First-principles data

| formula | space group | theory | result |
|---|---|---|---|
| V2Rh9Zn | P4/mmm, No. 123 | DFT (r2SCAN) | quadrupole coupling size (Zn) 4.15 MHz; highest NQR line (Zn) 1.24 MHz |
| Sc2Ni3Ga | P63/mmc, No. 194 | DFT (r2SCAN) | quadrupole coupling size (Ni) 8.27 MHz; highest NQR line (Ni) 4.29 MHz; field gradient Vzz (Ga) -2.78 ×10²¹ V/m²; field gradient's asymmetry (Ga) 0.00; quadrupole coupling size (Ga) 11.5 MHz; highest NQR line (Ga) 5.75 MHz |
| FrK2VO4 | I-42m, No. 121 | r²SCAN+U | quadrupole coupling size (O) 0.930 MHz; highest NQR line (O) 0.252 MHz |
| La4AsP2S | Imma | r²SCAN+rVV10 | quadrupole coupling size (S) 0.934 MHz; highest NQR line (S) 0.511 MHz |
| KLaNb6Cl18 | R3, No. 146 | r²SCAN+rVV10 | quadrupole coupling size (La) 3.12 MHz; highest NQR line (La) 0.668 MHz |
| RbGaHfBr6 | P-31c, No. 163 | r²SCAN+rVV10 | quadrupole coupling size (Ga) 3.28 MHz; highest NQR line (Ga) 1.64 MHz; field gradient Vzz (Hf) -0.51 ×10²¹ V/m²; field gradient's asymmetry (Hf) 0.00; quadrupole coupling size (Hf) 41.9 MHz; highest NQR line (Hf) 8.98 MHz |
| Rb2KAu3As2 | R-3m, No. 166 | r²SCAN+rVV10 | quadrupole coupling size (K) 1.78 MHz; highest NQR line (K) 0.890 MHz; field gradient's asymmetry (As) 0.00 |
| CsZn2InCl6 | C2/c, No. 15 | r²SCAN+rVV10 | quadrupole coupling size (Zn) 11.4 MHz; highest NQR line (Zn) 3.06 MHz; field gradient Vzz (In) 3.17 ×10²¹ V/m²; field gradient's asymmetry (In) 0.08; quadrupole coupling size (In) 59.1 MHz; highest NQR line (In) 9.84 MHz |
| TaMn4Al | F-43m, No. 216 | DFT (r2SCAN) | quadrupole coupling size (Mn) 23.9 MHz; highest NQR line (Mn) 6.49 MHz; field gradient Vzz (Al) -0.33 ×10²¹ V/m²; field gradient's asymmetry (Al) 0.00; quadrupole coupling size (Al) 1.18 MHz; highest NQR line (Al) 0.355 MHz |
| ZnAl2S4 (zinc aluminum sulfide) | I-42m, No. 121 | DFT (r2SCAN) | quadrupole coupling size (Al) 1.24 MHz; highest NQR line (Al) 0.371 MHz; field gradient Vzz (S) -8.08 ×10²¹ V/m²; field gradient's asymmetry (S) 0.23; quadrupole coupling size (S) 13.6 MHz; highest NQR line (S) 6.84 MHz |
| SrAl2TeO6 | C2/c | DFT (r2SCAN) | quadrupole coupling size (Al) 6.73 MHz; highest NQR line (Al) 1.91 MHz; field gradient Vzz (Te) -45.3 ×10²¹ V/m²; field gradient's asymmetry (Te) 0.28 |
| LiInAs | P-3m1, No. 164 | DFT (r2SCAN) | quadrupole coupling size (In) 207 MHz; highest NQR line (In) 34.5 MHz; field gradient Vzz (As) -6.09 ×10²¹ V/m²; field gradient's asymmetry (As) 0.00; quadrupole coupling size (As) 45.8 MHz; highest NQR line (As) 22.9 MHz |
| LaNiRuP2 | I-4m2 | DFT (r2SCAN) | quadrupole coupling size (Ni) 0.486 MHz; highest NQR line (Ni) 0.243 MHz; field gradient Vzz (Ru) -1.06 ×10²¹ V/m²; field gradient's asymmetry (Ru) 0.00; quadrupole coupling size (Ru) 11.8 MHz; highest NQR line (Ru) 3.54 MHz |
| Ti3NiIr2In2Ga | Amm2, No. 38 | DFT (r2SCAN) | quadrupole coupling size (In) 161 MHz; highest NQR line (In) 26.6 MHz; field gradient Vzz (Ga) 4.48 ×10²¹ V/m²; field gradient's asymmetry (Ga) 0.47; quadrupole coupling size (Ga) 18.5 MHz; highest NQR line (Ga) 9.60 MHz |
| RbNaNiP2 | Cmcm, No. 63 | DFT (r2SCAN) | quadrupole coupling size (Na) 1.40 MHz; highest NQR line (Na) 0.712 MHz; field gradient Vzz (Ni) -3.58 ×10²¹ V/m²; field gradient's asymmetry (Ni) 0.59; quadrupole coupling size (Ni) 14.0 MHz; highest NQR line (Ni) 7.40 MHz |
| K2AsBr5 | I4mm, No. 107 | r²SCAN+rVV10 | quadrupole coupling size (As) 67.4 MHz; highest NQR line (As) 33.7 MHz |